DFT results

| compound | symmetry | functional | magnetic polarization (J = μ_0M) from r2SCAN [T] |
|---|---|---|---|
| hexagonal FeInO3 | P63/mmc | DFT-r2SCAN | 0.00 |
| Sr2MnI4F2 | P-4m2 | DFT-r2SCAN | 0.00 |
| elpasolite Rb2KCrF6 | - | DFT-r2SCAN | 0.20 |